Task: estimate the r2SCAN result for the (10-11) rhodium(III) fluoride surface in R-3c (a half-occupied layer of Rh termination above F).
Answer: empty surface states below conduction bottom 0.76 eV and tensile surface stress averaged over directions 0.2 N/m

Task: estimate the r²SCAN+U result for the (101) vanadium(II) oxide surface in Pmmn (VO termination above VO).
Answer: empty surface states below conduction bottom 1.46 eV and tensile surface stress averaged over directions 2.3 N/m

Q: What does r2SCAN give for the (011) surface of Rb2Pt3US6 in Fmmm (ending in 2 S over RbS)?
A: The empty surface states below conduction bottom is 0.23 eV and the tensile surface stress averaged over directions is 0.1 N/m.

Q: What does r²SCAN+rVV10 give for the (110) Rb2MnTe2 surface in Ibam (Rb termination above Te)?
A: The empty surface states below conduction bottom is 0.24 eV and the tensile surface stress averaged over directions is 0.1 N/m.

Task: estimate the r2SCAN result for the (110) BaSn2O3 surface in C2/c (O termination above 2 Sn, O and Ba2O2).
Answer: empty surface states below conduction bottom 0.16 eV and tensile surface stress averaged over directions -0.2 N/m

Q: What does r2SCAN give for the (111) surface of La2MgO4 in Cmce (ending in O over La, La, O and O)?
A: The empty surface states below conduction bottom is 0.59 eV and the tensile surface stress averaged over directions is -0.6 N/m.